filled skutterudite PrFe₄P₁₂; optB88-vdW; volume of the conventional unit cell: 485.9 Å³; number of atoms in the cell: 34
GaInS₃ (space group Cmc2₁); optB88-vdW; volume of the conventional unit cell (20 atoms): 459.0 Å³